{"formula": "PdHfSi", "sg": "Pnma", "xc": "r2SCAN", "unit cell volume [Å³]": 192.3, "number of atoms in the cell": 12}
{"formula": "B2 RuAl", "sg": "Pm-3m", "xc": "PBE", "cell volume V (Z = 1) [Å³]": 27.10}
{"formula": "In2Pt3Zr2", "sg": "R-3m", "xc": "BEEF-vdW", "unit cell volume (hexagonal axes) [Å³]": 439.0, "number of formula units Z": 3}
{"formula": "VTaO5", "sg": "P4/n", "xc": "TPSS", "cell volume (Z = 2) [Å³]": 189.9}
{"formula": "BeBa2N2", "sg": "I4/mmm", "xc": "HSE06", "conventional cell volume (Z = 2) [Å³]": 202.9}
{"formula": "PtCaBa3", "sg": "R3m", "xc": "r2SCAN", "unit-cell volume (hexagonal axes, Z = 3) [Å³]": 750.6, "volume per atom [Å³]": 50.04}
{"formula": "ReMoS2Te2", "sg": "P-6m2", "xc": "PBE+D3(BJ)", "volume of the unit cell [Å³]": 124.7, "number of atoms in the cell": 6, "volume per atom [Å³]": 20.78}
{"formula": "HfAsP", "sg": "P4/nmm", "xc": "LDA", "unit cell volume (Z = 2) [Å³]": 99.80}
{"formula": "Fe2ZnO4", "sg": "P4_122", "xc": "r²SCAN+U", "volume of the conventional unit cell (28 atoms) [Å³]": 297.9}
{"formula": "SnIn2O5", "sg": "Cc", "xc": "r²SCAN+rVV10", "conventional cell volume [Å³]": 1211, "number of atoms in the cell": 96}
{"formula": "YAu", "sg": "Cmcm", "xc": "LDA", "unit cell volume (Z = 4) [Å³]": 179.3}
{"formula": "BiLaKCsTe4", "sg": "P2/m", "xc": "mBEEF", "conventional cell volume [Å³]": 332.2, "number of atoms in the cell": 8, "volume per atom [Å³]": 41.52}